DFT results

When Sn$_{4}$Ge$_{3}$Si$_{5}$ (space group Cm) is calculated with SevenNet-l3i5 (machine-learned potential), the unit cell volume (Z = 2) is 656.7 Å³.
We ran r2SCAN meta-GGA on PuMgLi$_{2}$O$_{4}$ (space group I-4m2) and found that its unit cell volume (Z = 2) is 174.2 Å³.